Calculated properties

SnAg2MgTe4 in Fmm2; SCAN (remark: doubtful: it includes the strain energy of another functional's geometry); energy relative to the I-4 ordering 6.004 meV per atom